Simulation summary

| compound | symmetry | functional | remark | result |
|---|---|---|---|---|
| monoclinic In₉Co₄La₁₁ | P2/m | r²SCAN | - | magnetic moment 1.21 μB per formula unit |
| Hf2PNSe | Pnma | r2SCAN+rVV10 | - | total magnetic moment per formula unit 0.00 μB |
| tetragonal Ni₃Pd₂Fe₃Mn₂ | P4/mmm | HSE | another spin order may be lower | net magnetic moment 20.71 μB/formula unit |
| tetragonal AgGdMg₂ | I4/mmm | HSE | - | magnetic moment per formula unit 0.00 μB |
| Ba2ScPuO6 | P-1 | r²SCAN | - | total spin moment 0.00 μB per formula unit |
| monoclinic MoNaF₆ | C2/m | r2SCAN+U | the magnetic order is undecided | net moment 1.00 μB/formula unit |
| tetragonal PdCoMn₄ | P4/mmm | GGA-PBEsol | doubtful | net moment 0.47 μB/formula unit |
| Ca2InTaO6 | P21/c | HSE | - | total magnetic moment 0.00 μB per formula unit |
| tetragonal SnV₂HfO₈ | I4̄2m | r²SCAN | another spin order may be lower | net moment 1.99 μB/formula unit |
| tetragonal CrSi₂ | I4/mmm | GGA-PBE | - | magnetic moment 0.00 μB per formula unit |
| trigonal Zn₃CuPd₅ | P3̄1m | r²SCAN | - | net magnetic moment 0.00 μB/formula unit |
| tetragonal SnRh₆Cr | P4/mmm | BLYP+SOC | another spin order may be lower | total magnetic moment per formula unit 0.71 Bohr magnetons |
| Bi2RuAlO6 | R-3 | GGA-PBEsol | another spin order may be lower | magnetic moment 1.00 μB/formula unit |
| monoclinic CrNa₂F₄ | P2₁/c | r2SCAN+U | the magnetic order is undecided | net magnetic moment 4.00 μB per formula unit |
| orthorhombic Na₃PSe₂S₂ | P2₁2₁2 | r²SCAN | - | total spin moment 0.00 μB per formula unit |
| hexagonal ReMoTe₄ | P6̄m2 | GGA-PBE | doubtful; another spin order may be lower | magnetic moment 0.57 μB/formula unit |